DFT results

HSE06 run on orthorhombic Cd₂HgMgSe₄ [P222₁, no. 17], 2/2 superlattice finished: E_form = -0.8 eV atom⁻¹
MACE-MPA-0 (machine-learned potential) run on tetragonal CdPbS₄Tl₂ [I-42m, no. 121] (remark: without LO-TO splitting) finished: highest-frequency Γ mode without LO–TO splitting = 303 1/cm